Computed values

r2SCAN run on Pb₃CdSe₄ in No. 123, uniaxial [110] strain of -1.5% finished: average strain perpendicular to the loading direction = 0.186 %